Simulation summary

Calculations on SnP2O3Cl8 [P-1, No. 2] with r2SCAN+rVV10 yield a hole mass 39° off the bc-plane normal of 30 m0 and a hole effective mass at 29° from the c* axis of 50 m0.
Calculations on Tl3PaS4 [Cmmm] with r2SCAN+rVV10 yield a hole effective mass along c of 0.41 m0, a m_h* along a of 0.42 m0 and a hole effective mass along the b axis of 3.1 m0.